1. MoO2(TeO3) (space group Cc): DFT-r2SCAN conduction-band effective mass along c 1.7 m0, electron mass parallel to the b-axis 2.0 m0, effective electron mass along a* 47 m0